Simulation summary

crystal & space group & theory & result \\
\hline
TaAs$_2$ & P4/nmm & mBEEF & cell volume V (Z = 2) 102.7 Å³ \\
AgAl$_2$S$_4$ & P$\bar{4}$2m & r²SCAN+D4 & cell volume V 151.6 Å³; number of atoms in the cell 7 \\